crystal & space group & theory & magnetic energy difference ΔE = E$_{other}$ − E$_{FM}$ (lowest-energy other order) [meV per magnetic atom] \\
\hline
Cu4AuPO4 & P-1 & r2SCAN+rVV10 & -11 \\